| Compound | Symmetry | Method | Result |
|---|---|---|---|
| TaAs | R3m | OFR2 | unit-cell volume (hexagonal axes) 209.1 Å³; number of formula units Z 6 |
| NbRuPtAl | I4̄m2 | hybrid DFT (HSE06) | conventional cell volume (Z = 2) 119.6 Å³; volume per atom 14.95 Å³ |